Calculations on the Zr-In compound ZrIn3 (I4/mmm) with PBEsol yield an electrical resistivity due to phonon scattering at room temperature along the least resistive direction of 13.58 μΩ cm, a resistivity anisotropy ρ_max/ρ_min of 1.07, a resistivity due to phonon scattering at 77 K, calculated with Ziman's formula of 2.53 μΩ cm, a relative temperature coefficient of the electron-phonon resistivity, d(ln ρ)/dT, at room temperature of 0.35 % per K, an electron mean free time in the Drude model at room temperature of 18.5 fs and a DFT-PBEsol intraband plasma frequency of 4.36 eV.

With PBEsol, we obtain for La2SnSbTe2 (P-4m2) an electrical resistivity due to phonon scattering at room temperature along the least resistive direction of 44.74 μΩ cm, a resistivity anisotropy ρ_max/ρ_min of 1.60, a resistivity due to phonon scattering at 77 K, calculated with Ziman's formula of 11.02 μΩ cm, a relative temperature coefficient of the electron-phonon resistivity, d(ln ρ)/dT, at room temperature of 0.34 % per K, an electron mean free time in the Drude model at room temperature of 6.3 fs and a DFT-PBEsol intraband plasma frequency of 3.91 eV.

With r2SCAN, we obtain for LiBaAuBiP (P4/nmm) an electrical resistivity due to phonon scattering at room temperature along the least resistive direction of 27.04 μΩ cm, a resistivity anisotropy ρ_max/ρ_min of 33.45, a phonon contribution to the resistivity at 77 K (Ziman formula, r2SCAN meta-GGA) of 9.25 μΩ cm, a phonon-limited temperature coefficient of resistivity α (r2SCAN, 300 K) of 0.34 % per K, a Drude relaxation time at room temperature (r2SCAN) of 7.5 fs and an intraband plasma energy at the r2SCAN level of 4.04 eV.

With PBEsol, we obtain for the Li-Ir-Pd compound Li3IrPd2 (P-6m2) an electrical resistivity due to phonon scattering at room temperature along the least resistive direction of 3.59 μΩ cm, a resistivity anisotropy ρ_max/ρ_min of 39.22, a resistivity due to phonon scattering at 77 K, calculated with Ziman's formula of 0.91 μΩ cm, a relative temperature coefficient of the electron-phonon resistivity, d(ln ρ)/dT, at room temperature of 0.36 % per K, an electron mean free time in the Drude model at room temperature of 22.3 fs and a DFT-PBEsol intraband plasma frequency of 6.42 eV.

With PBEsol, we obtain for scandium tantalum carbide (ScTaC2) (R-3m) an electrical resistivity due to phonon scattering at room temperature along the least resistive direction of 15.60 μΩ cm, a resistivity anisotropy ρ_max/ρ_min of 1.05, a resistivity due to phonon scattering at 77 K, calculated with Ziman's formula of 1.31 μΩ cm, a relative temperature coefficient of the electron-phonon resistivity, d(ln ρ)/dT, at room temperature of 0.50 % per K, an electron mean free time in the Drude model at room temperature of 23.5 fs and a DFT-PBEsol intraband plasma frequency of 3.63 eV.

With PBEsol, we obtain for hafnium nickel phosphide (Hf2NiP) (Amm2) an electrical resistivity due to phonon scattering at room temperature along the least resistive direction of 32.90 μΩ cm, a resistivity anisotropy ρ_max/ρ_min of 3.14, a resistivity due to phonon scattering at 77 K, calculated with Ziman's formula of 9.89 μΩ cm, a relative temperature coefficient of the electron-phonon resistivity, d(ln ρ)/dT, at room temperature of 0.35 % per K, an electron mean free time in the Drude model at room temperature of 8.2 fs and a DFT-PBEsol intraband plasma frequency of 3.34 eV.

Calculations on CaNi2B2N (I4/mmm) with PBEsol yield an electrical resistivity due to phonon scattering at room temperature along the least resistive direction of 24.01 μΩ cm, a resistivity anisotropy ρ_max/ρ_min of 1.22, a resistivity due to phonon scattering at 77 K, calculated with Ziman's formula of 2.04 μΩ cm, a relative temperature coefficient of the electron-phonon resistivity, d(ln ρ)/dT, at room temperature of 0.452 % per K, an electron mean free time in the Drude model at room temperature of 8.4 fs and a DFT-PBEsol intraband plasma frequency of 4.77 eV.

With PBEsol, we obtain for Y2PPo (R-3m) an electrical resistivity due to phonon scattering at room temperature along the least resistive direction of 20.31 μΩ cm, a resistivity anisotropy ρ_max/ρ_min of 4.14, a resistivity due to phonon scattering at 77 K, calculated with Ziman's formula of 4.28 μΩ cm, a relative temperature coefficient of the electron-phonon resistivity, d(ln ρ)/dT, at room temperature of 0.365 % per K, an electron mean free time in the Drude model at room temperature of 13.6 fs and a DFT-PBEsol intraband plasma frequency of 3.64 eV.